Computed values

Compound  Space group  Method  Cell volume V [Å³]  Number of atoms in the cell
tetragonal Ba₂TiNbO₆  P4/mmm  MACE-MPA-0 (machine-learned potential)  137.9  10